DFT results

We ran r²SCAN, harmonic on Al2Ca2Ge2Te in P3m1 and found that its upper bound over lower bound of the lowest forbidden phonon frequency range (DFT-r2SCAN, 1 if there is none) is 1, its phonon zero-point energy computed with the r2SCAN functional is 33.0 meV atom⁻¹ and its DFT (r2SCAN) vibrational entropy at T = 298 K is 228.2 J/(mol K).
We ran r2SCAN on In2Rh4La3 in C2/m and found that its E_hull is 61 meV atom⁻¹, its cohesive energy is 4.99 eV/atom, its density of states at the Fermi energy is 0.60 per eV per atom, its Sommerfeld parameter γ from the bare DOS at E_F is 12.69 mJ/(mol K²) and its ρ is 8.58 g/cm³.
When Ca7B2 in P4/mmm is calculated with PET-OMat, harmonic, at constant volume, on a structure that the potential relaxed and DFT didn't, the harmonic vibrational heat capacity at T = 298 K using a machine-learning force field (MLFF) is 194.4 J/(mol K).
When Sc4CoSn in C2/c is calculated with r2SCAN, the E_hull is 49 meV atom⁻¹, the cohesive energy is 4.41 eV/atom, the density of states at the Fermi energy is 0.62 per eV per atom, the Sommerfeld parameter γ from the bare DOS at E_F is 8.76 mJ/(mol K²), the ρ is 4.51 g/cm³ and the ΔH_f (incl. SOC) is -0.392 eV/atom.